DFT results

r²SCAN run on Al4Ga [R-3m] finished: volume = 16.2 Å^3/atom
r²SCAN run on TiZr4Sc3 [Pmm2] finished: resistivity × MFP, worst axis = 53.9 ×10⁻¹⁶ Ω m²